| Crystal | Symmetry | Case | Method | Remark | Result | experiment |
|---|---|---|---|---|---|---|
| IrCd2 | Fm-3m | - | r2SCAN | - | lowest optical phonon at the zone centre (negative if imaginary) 133.7 cm⁻¹; mean linear thermal expansion coefficient at 300 K 10.35 10⁻⁶/K; mean Grüneisen parameter at 300 K 1.687; heat capacity at constant pressure at 300 K 74.88 J/(mol K); entropy at 298.15 K 130.68 J/(mol K) | - |
| Mg3RhPt2 | P4/mmm | - | r2SCAN | - | energy above hull 25 meV/atom; cohesive energy 4.43 eV/atom; states at Fermi level 0.26 per eV per atom; unenhanced Sommerfeld coefficient 3.72 mJ/(mol K²); density 10.36 g/cm³; formation energy with spin-orbit coupling -0.746 eV/atom | - |
| LiMnVF6 | P4_2nm | - | r2SCAN+U | - | isochoric heat capacity (50 K) 30.6 J/(mol K); isochoric heat capacity (100 K) 88.2 J/(mol K); isochoric heat capacity (200 K) 159.3 J/(mol K); isochoric heat capacity (298 K) 189.0 J/(mol K); isochoric heat capacity (600 K) 214.2 J/(mol K); isochoric heat capacity (1000 K) 220.5 J/(mol K) | - |
| WMoGeSi3 | Amm2 | - | PBEsol+DMFT | - | electronic heat capacity coefficient γ 1.152 mJ/(mol K²) | - |
| W2NiAl3 | R-3m | - | PBEsol+DMFT | - | electronic heat capacity coefficient γ 6.426 mJ/(mol K²) | - |
| VSnS3Se | Ima2 | biaxial ε_∥ = -1%, (001) plane | PBEsol+DMFT | - | electronic heat capacity coefficient γ 23.382 mJ/(mol K²) | - |
| Li2VO2F | P6_3/mmc | - | harmonic phonons (r2SCAN+U, with PBEsol+U's Born charges) | - | most imaginary phonon (negative, or 0 if there is none) by r2SCAN+U 0 cm⁻¹; top of the phonon spectrum by r2SCAN+U 770 cm⁻¹; mean phonon frequency by r2SCAN+U 398 cm⁻¹; ratio of the lowest phonon gap's upper edge to its lower (1 if there is no gap) by r2SCAN+U 1; zero-point energy by r2SCAN+U 74.1 meV per atom; vibrational entropy at 298 K by r2SCAN+U 82.8 J/(mol K) | - |
| La3TiN4 | Pmn21 | - | r2SCAN | - | energy above hull 93 meV/atom; cohesive energy 5.99 eV/atom; states at Fermi level 0.20 per eV per atom; unenhanced Sommerfeld coefficient 3.84 mJ/(mol K²); density 5.78 g/cm³ | - |
| Ce2Th3PaP6 | C2/m | - | r2SCAN | - | energy above hull 17 meV/atom; cohesive energy 6.07 eV/atom; states at Fermi level 0.74 per eV per atom; unenhanced Sommerfeld coefficient 20.9 mJ/(mol K²); density 7.76 g/cm³; formation energy with spin-orbit coupling -1.706 eV/atom | - |
| Zr3AsSe3 | I4132 | - | r2SCAN | - | energy above hull 9 meV/atom; cohesive energy 5.44 eV/atom; states at Fermi level 0.16 per eV per atom; unenhanced Sommerfeld coefficient 2.59 mJ/(mol K²); density 6.13 g/cm³ | - |
| amorphous Ge28Se53S19 | - | - | r2SCAN+rVV10 | a learned potential made the glass | vibrational entropy at 300 K 4.50 k_B per atom; zero-point energy 32.5 meV/atom | - |
| Co2PdTa4S12 | C2/m | - | r2SCAN+rVV10 | - | energy above hull 0.0 meV/atom; cohesive energy 5.44 eV/atom; states at Fermi level 0.03 per eV per atom; unenhanced Sommerfeld coefficient 1.3 mJ/(mol K²); density 6.16 g/cm³; formation energy with spin-orbit coupling -0.983 eV/atom | - |
| Sr2Pd12Sb7 | P-3 | - | r2SCAN | - | energy above hull 8 meV/atom; cohesive energy 3.99 eV/atom; states at Fermi level 0.48 per eV per atom; unenhanced Sommerfeld coefficient 23.5 mJ/(mol K²); density 9.09 g/cm³; formation energy with spin-orbit coupling -0.617 eV/atom | - |
| MgCo2O4 | Pnma | - | r2SCAN, quasi-harmonic to first order, at constant pressure, with the electrons' part, if any | - | heat capacity at constant pressure at 300 K by r2SCAN 123.2 J/(mol K) | - |
| Zr4HfMoN6 | C2/m | - | PBEsol+DMFT | - | electronic heat capacity coefficient γ 11.39 mJ/(mol K²) | - |
| NbCo2 | P63/mmc | -0.5% uniaxial strain along [0001] | PBEsol+DMFT | - | electronic heat capacity coefficient γ 16.194 mJ/(mol K²) | unstrained NbCo2 (MgCu2 type, Fd-3m): Sommerfeld coefficient 18.9 mJ/(mol K²) |
| a-Se59As41 | - | - | r2SCAN+rVV10 | a learned potential made the glass | vibrational entropy at 300 K 5.04 k_B per atom; zero-point energy 26.1 meV/atom | - |
| MgCr5Se8 | F-43m | - | r2SCAN | - | energy above hull 30 meV/atom; cohesive energy 3.71 eV/atom; states at Fermi level 0.44 per eV per atom; unenhanced Sommerfeld coefficient 14.7 mJ/(mol K²); density 5.02 g/cm³ | - |
| MoVS2Se2 | P3m1 | - | PBEsol+DMFT | - | electronic heat capacity coefficient γ 13.914 mJ/(mol K²) | - |
| Co2NiIrAl4 | R-3m | - | r2SCAN | - | energy above hull 6 meV/atom; cohesive energy 5.16 eV/atom; states at Fermi level 0.20 per eV per atom; unenhanced Sommerfeld coefficient 3.84 mJ/(mol K²); density 8.08 g/cm³; formation energy with spin-orbit coupling -0.703 eV/atom | - |
| La2ScAs2 | P4/mbm | - | r2SCAN+rVV10 | - | energy above hull 81 meV/atom; cohesive energy 5.14 eV/atom; states at Fermi level 0.81 per eV per atom; unenhanced Sommerfeld coefficient 9.50 mJ/(mol K²); density 6.09 g/cm³ | - |
| Ga4SbAs3 | P-43m | - | r2SCAN+rVV10 | - | isochoric heat capacity (50 K) 58.4 J/(mol K); isochoric heat capacity (100 K) 121.6 J/(mol K); isochoric heat capacity (200 K) 172.8 J/(mol K); isochoric heat capacity (298 K) 186.4 J/(mol K); isochoric heat capacity (600 K) 196.0 J/(mol K); isochoric heat capacity (1000 K) 198.4 J/(mol K) | - |
| Ca4LaAg2 | P21/m | - | r2SCAN | - | energy above hull 87 meV/atom; cohesive energy 2.68 eV/atom; states at Fermi level 0.83 per eV per atom; unenhanced Sommerfeld coefficient 13.72 mJ/(mol K²); density 3.70 g/cm³ | - |
| half-Heusler MgPdSb | F-43m | - | r2SCAN | - | heat capacity at constant pressure at 300 K 73.8 J/(mol K); specific heat at 300 K 0.292 J/(g K); electrons part of heat capacity 0.9 J/(mol K) | - |
| CaCdV2O7 | C2 | - | PBEsol | - | mean electronic relative permittivity 4.238; mean linear thermal expansion coefficient at 300 K 3.448 10⁻⁶/K; mean Grüneisen parameter at 300 K 0.386; heat capacity at constant pressure at 300 K 208.6 J/(mol K); entropy at 298.15 K 242.4 J/(mol K); long-wavelength refractive index (mean over directions) 2.059 | - |
| CaLa4Al5 | P4/mmm | - | r2SCAN | - | energy above hull 112 meV/atom; cohesive energy 3.91 eV/atom; states at Fermi level 0.56 per eV per atom; unenhanced Sommerfeld coefficient 13.1 mJ/(mol K²); density 4.45 g/cm³ | - |
| AgGaS2 | Cc | - | PET-OMAD-S (machine-learned potential) | - | lowest optical phonon at the zone centre (negative if imaginary) 35.19 cm⁻¹; mean linear thermal expansion coefficient at 300 K 5.298 10⁻⁶/K; mean Grüneisen parameter at 300 K 0.602; heat capacity at constant pressure at 300 K 91.28 J/(mol K); entropy at 298.15 K 136.72 J/(mol K) | AgGaS2 (I-42d): heat capacity 97.6 J/(mol K) (292 K), standard entropy 145.1 J/(mol K) (298 K, EMF); AgGaS2 (chalcopyrite, I-42d): linear thermal expansion coefficient 3.33 10⁻⁶/K (301 K, average over axes, X-ray powder diffraction) |
| LaY3Al8 | R3m | - | r2SCAN | - | energy above hull 15 meV/atom; cohesive energy 4.31 eV/atom; states at Fermi level 0.67 per eV per atom; unenhanced Sommerfeld coefficient 19.1 mJ/(mol K²); density 4.14 g/cm³ | - |
| Rb2MnCl6 | Fm-3m | - | r2SCAN+U+rVV10 | - | isochoric heat capacity (50 K) 85.5 J/(mol K); isochoric heat capacity (100 K) 149.4 J/(mol K); isochoric heat capacity (200 K) 197.1 J/(mol K); isochoric heat capacity (298 K) 210.6 J/(mol K); isochoric heat capacity (600 K) 220.5 J/(mol K); isochoric heat capacity (1000 K) 223.2 J/(mol K) | - |
| TaPt3 | P21/m | - | r2SCAN | - | energy above hull 0.0 meV/atom; cohesive energy 7.02 eV/atom; states at Fermi level 0.32 per eV per atom; unenhanced Sommerfeld coefficient 3.04 mJ/(mol K²); density 20.4 g/cm³; formation energy with spin-orbit coupling -0.750 eV/atom | - |
| Sc2FeRu5B2 | P4/mbm | - | r2SCAN | - | energy above hull 0.0 meV/atom; cohesive energy 6.17 eV/atom; states at Fermi level 0.68 per eV per atom; unenhanced Sommerfeld coefficient 16.0 mJ/(mol K²); density 8.66 g/cm³ | - |
| CoAlSi | P2_1/m | pressure: 9 GPa | PBEsol+DMFT | - | electronic heat capacity coefficient γ 3.993 mJ/(mol K²) | - |